Computed values

[DFT-HSE06] Fe1 Nb2 S5 Te1 (Cm, no. 8): calculated E_g = 0.00 eV